DFT results

Calculations on Zr2InN [R3m] with r2SCAN meta-GGA yield a unit cell volume (hexagonal axes) of 209.9 Å³, a number of formula units Z of 3 and a volume per atom of 17.49 Å³. Calculations on Sr5Bi2Sb2 [Cmce] with r2SCAN+rVV10 yield a unit cell volume (Z = 4) of 1301 Å³. With DFT-LDA, we obtain for cuprite-type Ag2O a unit cell volume of 99.84 Å³ and a number of atoms in the cell of 6. Calculations on CTe2 [P-3m1] with r2SCAN+rVV10 yield a unit cell volume of 63.15 Å³ and a number of formula units Z of 1. With HSE06+D3, we obtain for Ca2SCl2 [P-3m1] a unit cell volume of 130.9 Å³, a number of atoms in the cell of 5 and a volume per atom of 26.18 Å³. Calculations on YScInGaN4 [Pm] with DFT (PBEsol) yield a unit cell volume (Z = 1) of 117.2 Å³. Calculations on GaGeTe [C2/m] with r2SCAN+rVV10 yield a unit cell volume of 332.1 Å³ and a number of atoms in the cell of 12. With MACE-MPA-0 (machine-learned potential), we obtain for Fe3Cu5 [Pmm2] a unit cell volume (8 atoms) of 96.01 Å³. With r2SCAN meta-GGA, we obtain for KOCN [P4mm] a unit cell volume (Z = 1) of 67.16 Å³. Calculations on K3CoF6 [Cmmm] with r2SCAN+U yield a unit cell volume (40 atoms) of 662.0 Å³ and a volume per atom of 16.55 Å³. Calculations on CaCuOSe [Pmmm] with MACE-MPA-0 (machine-learned potential) yield a unit cell volume of 74.81 Å³ and a number of formula units Z of 1. With r2SCAN meta-GGA, we obtain for WAl12 [P3] a unit cell volume of 610.7 Å³ and a number of atoms in the cell of 39.